Computed values

compound & space group & case & method & result \\
\hline
Ta1 W3 & P4/mmm & Nb$_{\mathrm{W}}$ (next to 8 W), 1 in every 24 substituted & HSE06 hybrid DFT & electronic DOS in a window of about ±0.4 eV centered on the Fermi energy 0.347 states/eV per atom \\
Cu2 S1 Si1 Te3 Zn1 & Cm & N$_{\mathrm{S}}$, growth conditions giving the lowest defect formation energy & r²SCAN with HSE06 band edges & formation energy at the VBM for charge state 0 2.98 eV; formation energy at the VBM for charge state -1 3.02 eV \\
Ag1 Au2 Ba1 Si1 & P4/mmm & - & r2SCAN meta-GGA & position of the reflectivity dip 410 nm; dip reflectance 38 % \\
As1 Cd1 P1 & C2 & under 0.5 GPa & SCAN+rVV10 & electronic DOS in a window of about ±0.2 eV centered on the Fermi energy 0.274 states/eV per atom \\
Cu1 Pd8 V2 & C2/m & - & r2SCAN meta-GGA & 3d-projected electron count per V site in the occupied bands 3.7; vanadium 3d band centre (filled states only, Fermi level at zero) -2.13 eV; 4d-projected electron count per Pd site in the occupied bands 9.3; palladium 4d band centre (filled states only, Fermi level at zero) -3.06 eV; 3d-projected electron count per Cu site in the occupied bands 9.8; copper 3d band centre (filled states only, Fermi level at zero) -2.19 eV \\
BiI3 & P-31m & - & HSE06 + SOC & undoped thermopower at 900 K with ∇T along a -616 uV/K; Seebeck coefficient along c at zero doping and T = 900 K -385 uV/K \\
O2 Se2 Sn1 Sr2 & C2/m & hole transport & r²SCAN + SOC & Seebeck coefficient S at T = 300 K and doping concentration 1e+18 cm⁻³ 624 uV/K; Seebeck coefficient S at T = 300 K and doping concentration 1e+19 cm⁻³ 425 uV/K; Seebeck coefficient S at T = 300 K and doping concentration 1e+20 cm⁻³ 230 uV/K; Seebeck coefficient S at T = 300 K and doping concentration 1e+21 cm⁻³ 74 uV/K \\
Cmcm CaPtO3(110) on Fm-3m CaF2(110) & - & - & r²SCAN+rVV10 & work of separation 1.24 J/m2; smallest cross-interface atomic separation 2.09 Å; interfacial dipole 1.02 eV \\